Computed values

| Compound | Symmetry | Case | Method | Longest distance from Mn to its first shell of neighbours [Å] | Strain normal to the (001) plane [%] |
|---|---|---|---|---|---|
| Al5Fe6Mn | Cmmm | -3% biaxial strain in the (001) plane | DFT (PBEsol) | 2.408 | 3.171 |